When Cd3Zn3SeTe5 [P3m1] (at 2 GPa) is calculated with PBEsol, the lowest optical-branch frequency at the BZ center (negative for an imaginary mode) is 17.31 cm^-1.
We ran r2SCAN on Si2BAs [I-42d] and found that its mean atoms-in-molecules (AIM) charge on Si is 1.75 e, its mean atoms-in-molecules (AIM) charge on B is -2.08 e and its mean atoms-in-molecules (AIM) charge on As is -1.43 e.